Simulation summary

r2SCAN+U predicts that VMg3K4F12 (Im-3m) has a site moments (V) of 2.26 μB.
r2SCAN+rVV10 gives CuAg5Cl8 (I-4) a site moments (Cu) of 0.53 μB.